DFT results

Task: estimate the r2SCAN result for B4 Ir1 La2 Ru4 [Fmmm, orthorhombic].
Answer: interband part of Im ε(ω) at a photon energy of 3 eV 14 and interband part of Im ε(ω) at a photon energy of 5 eV 10

Task: estimate the r2SCAN result for a neutral Ag-on-Au antisite (next to 3 Ag, 7 Au and 2 Pt) in PtAu4Ag [Cmc21] (36-atom cell).
Answer: mean outward relaxation of the nearest neighbours around the defect -0.005 Å and maximum atomic displacement in the host lattice 0.012 Å

Task: estimate the PBEsol result for Hf1 Mn4 Mo1 [F-43m, cubic].
Answer: D_calc 10.75 g cm⁻³, signed distance to the hull of all other phases (positive above) 55 meV per atom and electronic DOS g(EF) 1.46 per eV per atom

Task: estimate the r2SCAN result for Mg2 N6 Ta2 Ti1 [C2/m, monoclinic].
Answer: average QTAIM charge of Mg 1.73 e, average QTAIM charge of Ti 2.08 e, average QTAIM charge of Ta 2.61 e and average QTAIM charge of N -1.79 e

Q: What does PBEsol give for Al3 B1 P3 Sb1 [Amm2, orthorhombic]?
A: The minimum optical phonon frequency ω_min at the Γ point (imaginary modes negative) is 80.92 1/cm.

Q: What does r2SCAN give for Cr1 Mn1 Nb1 [Imma, orthorhombic]?
A: The minimum Cr–Cr interatomic distance is 2.42 Å, the shortest Cr–Mn distance is 2.45 Å and the shortest Nb–Cr distance is 2.85 Å.

Q: What does r2SCAN give for N1 O3 Sr2 Ta1 [Immm, orthorhombic]?
A: The E_above_hull is 46 meV per atom, the crystal binding energy relative to isolated atoms is 6.30 eV atom⁻¹, the D_calc is 6.76 g cm⁻³ and the ΔEf with SOC is -2.747 eV atom⁻¹.

Task: estimate the r²SCAN+rVV10 result for Ge5P15Te47S33 glass (at.%) (remark: a learned potential made the glass; the alloy has partly unmixed).
Answer: material density 4.24 g cm⁻³

Task: estimate the rVV10 result for HfBi [P63/mmc].
Answer: mean atomic volume 27.5 A^3/atom

Task: estimate the r2SCAN result for TlInS2 [R-3m].
Answer: me* 0.27 m0

Q: What does r²SCAN+rVV10 give for As1 S3 Si1 [C2/m, monoclinic]?
A: The EFG tensor eigenvalue Vzz for Si is -0.33 ×10²¹ V/m², the EFG asymmetry parameter η at the Si site is 0.50, the EFG tensor eigenvalue Vzz for As is -18.7 ×10²¹ V/m², the EFG asymmetry parameter η at the As site is 0.20, the magnitude of the As quadrupole coupling constant is 141 MHz and the highest ν_NQR(As) is 70.7 MHz.

Task: estimate the r2SCAN result for the neutral point defect V(P) in P1 Ru1 S1 [P21/c, monoclinic] (under phosphorus-rich conditions).
Answer: unrelaxed defect formation energy 3.64 eV

Task: estimate the r²SCAN+rVV10 result for Cu2SbSe3 [C2/m].
Answer: resistivity–mean free path product along the worst axis 58.2 ×10⁻¹⁶ Ω m²

Q: What does PET-OMat-S (machine-learned potential) give for Al8 As1 N2 P4 Sb1 [Amm2, orthorhombic] (-0.75% uniaxial strain parallel to [001])?
A: The mean atomic volume is 18.8 A^3/atom.

Task: estimate the r²SCAN shifted to the HSE06 gap+SOC result for Bi2 Ca1 Se4 [R-3m, rhombohedral].
Answer: ordinary refractive index at 589 nm 4.00 and refractive index along the c axis at 589 nm 3.96

Task: estimate the r2SCAN result for Hf1 N1 O3 Ta1 [P21, monoclinic] (evaluated at temperature T = 600 K).
Answer: median mean free path of heat-carrying phonons 22 nm, median group velocity of heat-carrying phonons 3.0 km/s and thermal-conductivity-weighted median phonon lifetime 6.3 ps

Q: What does r²SCAN+DMFT at 600 K with a fixed double counting give for TiMnCo4Ge2 [I41/amd] (double counting: fixed, kelvin: 600)?
A: The magnetic-ion share of the DMFT DOS at the gap edge where that share is smaller (0 if gapless or if a wide band sets the gap) is 0.00 %.

Task: estimate the r²SCAN+rVV10 result for Sb1 Sc4 Te3 [Cmmm, orthorhombic].
Answer: avg. Im ε_inter for λ from 800 to 2500 nm 6.1

Task: estimate the PBEsol result for a (10-11)-oriented Ir1 Ru4 surface [R-3m, rhombohedral] (9.2 Å slab).
Answer: surface energy σ 3.41 J/m^2

Task: estimate the r2SCAN result for Al4 Ce1 [I4/mmm, tetragonal].
Answer: magnetic moment at the Ce site 0.98 μ_B

Task: estimate the HSE06 result for TaSi2C3 [P3m1] (-1% uniaxial strain along [0001]).
Answer: minimum optical phonon frequency ω_min at the Γ point (imaginary modes negative) 54.88 1/cm

Q: What does HSE06 give for Ir1 Ni1 W2 [Pmm2, orthorhombic] (+1.5% uniaxial strain parallel to [100])?
A: The minimum optical phonon frequency ω_min at the Γ point (imaginary modes negative) is 82.41 1/cm.

Q: What does HSE06@PBE give for Be1 Cd1 S1 Se1 [P3m1, trigonal]?
A: The calculated electronic band gap is 1.96 eV.

Task: estimate the r2SCAN result for Cu5ZnAl2 [I4/mmm].
Answer: average QTAIM charge of Cu -0.65 e, average QTAIM charge of Zn 0.15 e and average QTAIM charge of Al 1.55 e